| formula | symmetry | functional | mean distance from Se to its 2 nearest neighbours [Å] | mean distance from S to its 2 nearest neighbours [Å] |
|---|---|---|---|---|
| MgBe2Se2S | Cc, No. 9 | DFT-r2SCAN | 2.262 | 2.106 |